Computed values

Within DFT (PBEsol), Al₂InSb₃ [P3m1] is found to have a unit-cell volume of 186.1 Å³ and a number of formula units Z of 1. Fe₂LaSi₂ [I4/mmm] was studied in DFT (r2SCAN), where its unit-cell volume (10 atoms) equals 171.5 Å³. Within SevenNet-0 (machine-learned potential), PbRuBa₂O₆ [P4/mmm] is found to have a unit-cell volume of 152.9 Å³, a number of atoms in the cell of 10 and a volume per atom of 15.29 Å³. ScYB₄C₄ [P4/m] was studied in DFT (r2SCAN), where its unit-cell volume (10 atoms) equals 96.80 Å³. Within DFT (r2SCAN), W₂BiSe₃SBr₂Cl [C2] is found to have a unit-cell volume of 1077 Å³ and a number of formula units Z of 4. vacancy-ordered double perovskite PtRb₂Cl₆ [Fm3̄m] was studied in rev-vdW-DF2, where its unit-cell volume (36 atoms) equals 955.1 Å³. Within hybrid DFT (HSE06), AlAuF₆ [R3̄] is found to have a unit-cell volume (hexagonal axes, 24 atoms) of 311.1 Å³. Within DFT (PBEsol), Cu2CdSiO3Se [Cm] is found to have a unit-cell volume (Z = 2) of 219.2 Å³. Within DFT (PBEsol), Al₂LiNaO₄ [C2/m] is found to have a unit-cell volume of 141.6 Å³ and a number of formula units Z of 2. Within DFT (LDA), Al₄PAs₂Sb [R3m] is found to have a unit-cell volume (hexagonal axes) of 555.5 Å³ and a number of formula units Z of 3. Within r2SCAN+rVV10, PaSrK₂S₄ [P2/m] is found to have a unit-cell volume (Z = 1) of 223.0 Å³ and a volume per atom of 27.87 Å³. Pt₃Hf₂Mg₂ [Cm] was studied in hybrid DFT (HSE06), where its unit-cell volume equals 258.7 Å³ and its number of atoms in the cell equals 14.